Simulation summary

NbHf2N3 (#164)
functional: PET-MAD-S 1.6 (machine-learned potential)
volume of the conventional unit cell (6 atoms): 68.41 Å³

aluminum monoselenide (#160)
functional: r2SCAN+rVV10
volume of the conventional unit cell (hexagonal axes, 12 atoms): 299.8 Å³
volume per atom: 24.98 Å³

gallium-II (#220)
functional: PBEsol
conventional cell volume: 214.7 Å³
number of atoms in the cell: 12

GaZnSc2 (#225)
functional: r2SCAN
unit-cell volume: 296.1 Å³
number of formula units Z: 4

Ti4Ca3SrO12 (#6)
functional: HSE06
volume of the conventional unit cell: 226.0 Å³
number of formula units Z: 1

SnMnNa2S4 (#82)
functional: LDA
cell volume (Z = 2): 376.0 Å³
volume per atom: 23.50 Å³

GaScTe2Se (#164)
functional: r2SCAN+rVV10
unit cell volume (Z = 2): 291.8 Å³
volume per atom: 29.18 Å³

lithium osmate (#148)
functional: r2SCAN
conventional cell volume (hexagonal axes, Z = 6): 324.3 Å³

orthorhombic lanthanum ferrite
functional: LAK
unit cell volume: 249.8 Å³
number of atoms in the cell: 20

BiSnPt2 (#59)
functional: r2SCAN
unit-cell volume (Z = 2): 173.3 Å³

CdNa6Se4 (#186)
functional: HSEsol
volume of the unit cell (22 atoms): 554.4 Å³

Al3CoHf2 (#65)
functional: LDA
cell volume V: 189.3 Å³
number of atoms in the cell: 12

AlW4Nb5 (#123)
functional: r2SCAN
unit cell volume (10 atoms): 168.4 Å³

Zn5S3SeTe (Imm2)
functional: PET-OMAD-S+D3(BJ) (machine-learned potential)
cell volume V: 415.7 Å³
number of atoms in the cell: 20

half-Heusler CdLiSb
functional: vdW-DF3-opt2
volume of the conventional unit cell (12 atoms): 295.8 Å³

RuHfSi2 (#71)
functional: r2SCAN
volume of the unit cell (48 atoms): 721.9 Å³

Pt6FeMn (#225)
functional: PET-OMat-S (machine-learned potential)
remark: not the ground state
conventional cell volume: 480.8 Å³
number of atoms in the cell: 32
volume per atom: 15.02 Å³

MnCuRbS2 (#119)
functional: r2SCAN
cell volume (10 atoms): 217.6 Å³

Au3Ag2 (C2/m)
functional: EAM (force field)
unit cell volume: 167.8 Å³
number of formula units Z: 2

Al2Ag2TeSe3 (#5)
functional: r2SCAN+rVV10
cell volume V (16 atoms): 410.7 Å³

Ni5Pt (#123)
functional: EAM (force field)
unit cell volume: 68.41 Å³
number of atoms in the cell: 6

TiZrMg2K4Si4 (#111)
functional: r2SCAN
volume of the unit cell (12 atoms): 331.4 Å³

SrCa3O4 (Pm-3m)
functional: r2SCAN
cell volume V: 117.8 Å³
number of atoms in the cell: 8

Al6CuRu2 (#12)
functional: r2SCAN
volume of the unit cell: 248.0 Å³
number of atoms in the cell: 18